First-principles data

Mo2Ir3B4 in Cmmm, no spin; r2SCAN; formation energy: -0.24 eV atom⁻¹